RuV3N (#221) was studied in r²SCAN, where its near-Fermi-level density of states (DOS, window half-width ≈ 0.2 eV) equals 0.819 states/eV per atom, its isotropically averaged Drude plasma energy equals 4.492 eV and its product of resistivity and electron mean free path, averaged over directions equals 8.905 10⁻¹⁶ Ω m².
Within r2SCAN+U, CoZnAg2F6 (#14) is found to have a C11 of 139 GPa, a C12 of 87.6 GPa, a C13 of 89.0 GPa, a C22 of 130 GPa, a C23 of 71.8 GPa and a C33 of 136 GPa.
Within PBEsol, the (21-30) surface plane of AlTlSc4 (#187) is found to have a surface energy per unit area of 1.39 J/m^2.
PtPd4Sr (#65) was studied in r²SCAN, where its number of electrons in occupied 4d states per Pd atom equals 9.4, its occupied Pd 4d band center relative to the Fermi level equals -2.54 eV, its number of electrons in occupied 5d states per Pt atom equals 9.1 and its occupied Pt 5d band center relative to the Fermi level equals -2.86 eV.
Na2S (P63/mmc) was studied in r²SCAN, where its NN Na–S separation equals 2.67 angstrom and its d_NN(Na–Na) equals 3.13 angstrom.
Within r²SCAN, the (0 0 1) surface plane of Al4Co5Ge (#123) (outermost layer half a layer of Ge, subsurface Co) is found to have a tensile surface stress τ averaged over in-plane directions of 5.0 N/m.
Within TM, SnSeS (#7) (remark: doubtful: it includes the strain energy of another functional's geometry) is found to have a heat of formation of -0.39 eV/atom.
Within r2SCAN+rVV10, K3Ge(OH)S3·H2O (#2) is found to have a modulus of rigidity of 12 GPa and a Young's modulus of 30 GPa.